Computed values

r2SCAN+rVV10 with HSE06 band edges gives a Cd antisite on the Zn site (Cd_Zn) in CdZn₄Te₄S (Imm2) (4d position, fractional coordinates 0, 0.2, 0.05, optimal growth conditions for forming this defect) a formation energy for EF in the middle of the band gap of 0.13 eV.
r²SCAN predicts that Sr₂TiSnO₆ (C2/m) (remark: has imaginary modes) has a most negative vibrational frequency of the lattice of -35 cm-1 and a maximum phonon wavenumber of 804 cm-1.
r²SCAN gives SrNbO₃ (Imma) a spectral reflectance R(λ) at 450 nm of 4 %, a spectral reflectance R(λ) at 550 nm of 14 %, a spectral reflectance R(λ) at 633 nm of 74 % and a spectral reflectance R(λ) at 650 nm of 77 %.
r²SCAN gives ZnCN₂ (zinc carbodiimide) (I4̄2d) a separation between the STH level and the top of the valence band of 0.81 eV and a hole self-trapping energy of 0.17 eV.
r²SCAN predicts that La₃Ni₃Al₂ (Pnma) has a bare plasma frequency ωpl of 2.01 eV, an RMS Fermi velocity of 2.13 ×10⁵ m/s, a ρλ of 27.5 ×10⁻¹⁶ Ω m², a minimum unscreened plasma frequency of 1.81 eV, a largest principal plasma frequency of 2.31 eV and a figure of merit ρλ along the optimal transport axis of 22.5 ×10⁻¹⁶ Ω m².
r²SCAN gives Sn migration by the interstitial mechanism in MoS2 (P63/mmc) (bulk 2H, charge 0, unpaired electrons: 2) (remark: r2SCAN's barrier changed by -0.24 eV from the smaller supercell to the larger, so it may not be converged in the cell's size; In r2SCAN, at the lowest form, 2.0 electrons are in levels that lie above the host's conduction edge or under 0.15 eV below it, so they may be the host's, and the defect may not hold this charge there; In r2SCAN, at the highest saddle, 1.0 electrons are in levels that lie above the host's conduction edge or under 0.15 eV below it, so they may be the host's, and the defect may not hold this charge there; If the spin changes on the way, to 0 unpaired electrons, the barrier in r2SCAN could be as low as 0.82 eV) a migration energy barrier Em parallel to the (0 0 1) plane of 0.97 eV.
r2SCAN+rVV10 predicts that Cu₂MgGeTe₄ (I4̄2m) has a Vzz(Cu) of -0.41 ×10²¹ V/m², an asymmetry parameter of the electric field gradient at Cu of 0.00, a Cu quadrupolar coupling magnitude of 2.16 MHz, a highest-frequency Cu NQR line of 1.08 MHz, a Vzz(Mg) of 0.35 ×10²¹ V/m² and an asymmetry parameter of the electric field gradient at Mg of 0.00.
r²SCAN gives HfCuAg (P4/nmm) an average Bader charge of Hf of 1.45 e, an average Bader charge of Cu of -0.73 e and an average Bader charge of Ag of -0.73 e.
r2SCAN+rVV10 gives Y₄Bi₂TeSe (P2/m) a worst-axis ρ0λ of 23.8 ×10⁻¹⁶ Ω m².
r²SCAN predicts that Hf2TiNi2 (Immm) has a V/N of 16.4 Å³ per atom.
r²SCAN gives HfTi3N4 (Pm-3m) a Vzz(Hf) of 0.00 ×10²¹ V/m², a Vzz(Ti) of 0.29 ×10²¹ V/m², an asymmetry parameter of the electric field gradient at Ti of 0.00, a Ti quadrupolar coupling magnitude of 1.76 MHz and a highest-frequency Ti NQR line of 0.377 MHz.
r²SCAN predicts that La₃Mg₂Ge₄ (C2/m) has a ratio of absorption cross-section to particle volume for a small sphere suspended in water at wavelengths of 400 to 700 nm of 12 μm²/μm³ and a ratio of absorption cross-section to particle volume for a small sphere suspended in water at wavelengths of 700 to 1350 nm of 4.5 μm²/μm³.
r²SCAN gives Cu₃MnSe₂S₂ (Cmm2) a c-axis hole effective mass of 0.52 mₑ, a mh* along b of 1.0 mₑ and a hole eff. mass (a direction) of 1.1 mₑ.
r²SCAN predicts that HfNiGe (Pnma) has an ε2^inter(0.5 eV) of 22, an ε2^inter(0.75 eV) of 36, an ε2^inter(1 eV) of 38, an ε2^inter(1.25 eV) of 34, an ε2^inter(1.5 eV) of 26 and an ε2^inter(2 eV) of 21.
r²SCAN predicts that CoAl(BO3)2 (P21/c) has a calculated density of 4.30 g/cm³, an energy relative to competing phases of 29 meV atom⁻¹ and a cohesive energy per atom of 6.19 eV per atom.
r²SCAN gives SrAg₉Sn₂ (R3̄m) an electronic density of states at the Fermi level N(EF) of 0.28 per eV per atom.